Calculated properties

MgBe2Te3 (space group Cc, #9) by r2SCANh → net magnetic moment μ 0.00 Bohr magnetons per atom